Fe(110)/ML PtSe$_{2}$ / r²SCAN+rVV10 with HSE06 band edges (remark: this method failed a lab check: a barrier's change between two contacts, against spectra) / barrier height Φ$_{Bn}$: 1.146 eV / barrier height Φ$_{Bp}$: 0.595 eV
Ca2Al2Hf2O9 (Pbcn), Mg on Al's site, in the growth that favours it most / r²SCAN with HSE06 band edges / energy of defect formation with the Fermi level at the gap centre: 0.42 eV
cubic MgAu(110) deposited on cubic Y$_{2}$O$_{3}$(110) / r²SCAN+rVV10 (remark: this method failed a lab check: work of separation) / W$_{sep}$: 1.16 J/m2
Au$_{2}$InBi (Pmmn) / DFT (r2SCAN) / atomic volume: 24.0 A^3/atom